Simulation summary

HfZr2N4 (Pnma) by DFT (r2SCAN) → mass per unit volume 8.46 g/cm3, decomposition energy ΔEd (compound minus competing phases) 52 meV atom⁻¹, atomization energy per atom 7.06 eV per atom